Computed values

Compound & Symmetry & Functional & Result \\
\hline
Ba2ZnGe3 & P6/mmm, #191 & r2SCAN+rVV10 & unit-cell volume 323.3 Å³; number of formula units Z 2; volume per atom 26.94 Å³ \\
CuIn2Se4 & I-4 & r2SCAN+rVV10 & unit cell volume (Z = 2) 360.5 Å³; volume per atom 25.75 Å³ \\
PtBiSb & R3, #146 & r2SCAN & unit-cell volume (hexagonal axes) 877.8 Å³; number of formula units Z 12; volume per atom 24.38 Å³ \\
Hf2Ti3Zn3 & Pmmm, #47 & r2SCAN & unit cell volume 137.2 Å³; number of formula units Z 1 \\
Pd3Tl & Pm-3m, #221 & r2SCAN+rVV10 & unit-cell volume (Z = 1) 65.20 Å³; volume per atom 16.30 Å³ \\
Ta2VB4 & Immm, #71 & HISS & unit cell volume (Z = 2) 134.8 Å³ \\
LiLaSb2 & P4/nmm, #129 & r2SCAN & unit-cell volume 215.3 Å³; number of atoms in the cell 8; volume per atom 26.91 Å³ \\
W9Os2C7 & R-3m, #166 & r2SCAN & cell volume (hexagonal axes) 618.3 Å³; number of formula units Z 3; volume per atom 11.45 Å³ \\
LaPdMnGe2 & I-4m2, #119 & SevenNet-0 (machine-learned potential) & cell volume 194.2 Å³; number of formula units Z 2 \\
chlorate of potash (KClO3) & I-42m, #121 & r2SCAN & conventional cell volume 706.0 Å³; number of formula units Z 8 \\
LiGaS2 & I-42d & PBEsol & unit cell volume 315.4 Å³; number of formula units Z 4 \\
Zn3Cd5SeTe7 & Pmm2, #25 & Stillinger-Weber (force field) & cell volume V 495.3 Å³; number of formula units Z 1 \\
V2WGe2Si4 & C222, #21 & LDA & volume of the conventional unit cell (18 atoms) 236.7 Å³ \\
Ag2Al2TeSe3 & C2, #5 & HSE06 & volume of the conventional unit cell 419.8 Å³; number of formula units Z 2 \\
Ti7MnAl24 & P4/mmm, #123 & r2SCAN & volume of the conventional unit cell 494.7 Å³; number of formula units Z 1; volume per atom 15.46 Å³ \\
HfP2O6F2 & P-3m1 & SevenNet-l3i5+D3(BJ) (machine-learned potential) & volume of the unit cell (11 atoms) 154.8 Å³; volume per atom 14.07 Å³ \\
ferroelectric lithium tantalate & R3c, #161 & r2SCANh & cell volume (hexagonal axes, 30 atoms) 313.2 Å³; volume per atom 10.44 Å³ \\
LuOH & F-43m, #216 & r2SCAN & volume of the unit cell (12 atoms) 137.2 Å³; volume per atom 11.44 Å³ \\
Rb2Ga2SiGe & P-6m2 & HSE06 & volume of the conventional unit cell 179.6 Å³; number of formula units Z 1 \\
Zr6CuGa & Pm-3 & rSCAN & unit cell volume 161.8 Å³; number of atoms in the cell 8 \\
Ti2Pd6Cu & Fmmm, #69 & r2SCAN & unit-cell volume (Z = 4) 529.6 Å³ \\
Nb3ZnPt4 & I4/mmm, #139 & r2SCAN+SOC & volume of the unit cell (Z = 2) 253.0 Å³ \\
potassium auride (KAu) & P-6m2, #187 & HSE06 & cell volume 79.53 Å³; number of formula units Z 1 \\
Al3InP4 & Cm & PBEsol & volume of the unit cell (16 atoms) 344.7 Å³ \\
γ-zinc chloride & - & LDA & unit-cell volume (6 atoms) 124.8 Å³; volume per atom 20.80 Å³ \\
Cs2TeBr4I2 & I4/mmm, #139 & SOGGA11 & volume of the unit cell 1021 Å³; number of formula units Z 2 \\
C18H26Lu2N2O20 & P-1, #2 & r2SCAN+rVV10 & volume of the unit cell (68 atoms) 650.8 Å³ \\
Ca5Ga6O14 & Cmc2_1, #36 & r2SCAN & cell volume 1356 Å³; number of formula units Z 4 \\
delafossite CuInO2 & R-3m & RPBE & unit cell volume (hexagonal axes, 12 atoms) 176.0 Å³ \\
AuIn4 & Ccce, #68 & PBEsol & unit cell volume (20 atoms) 484.4 Å³ \\
AgGaTeSe & Cc, #9 & r2SCAN+rVV10 & volume of the unit cell (Z = 4) 435.4 Å³; volume per atom 27.21 Å³ \\
TaPtGe & Pnma, #62 & PET-OMat-S (machine-learned potential) & volume of the unit cell 196.0 Å³; number of atoms in the cell 12; volume per atom 16.34 Å³ \\